[r2SCAN] La3In3Al (No. 12): E_hull = 23 meV atom⁻¹, energy of cohesion = 3.85 eV/atom, density of states at the Fermi level = 0.51 per eV per atom, Sommerfeld constant without mass enhancement = 8.40 mJ/(mol K²), theoretical density = 6.22 g/cm³
[r2SCAN] La6Zn5Ge (Cmmm): E_hull = 40 meV atom⁻¹, energy of cohesion = 3.32 eV/atom, density of states at the Fermi level = 0.93 per eV per atom, Sommerfeld constant without mass enhancement = 26.2 mJ/(mol K²), theoretical density = 6.44 g/cm³